First-principles data

With PET-OMat-S (machine-learned potential), we obtain for FeCoPd4Cu10 (C2/m) a unit cell volume (32 atoms) of 411.8 Å³.
Calculations on GeBi2S2Te2 (R3m) with rev-vdW-DF2 yield a unit-cell volume (hexagonal axes, 21 atoms) of 577.6 Å³.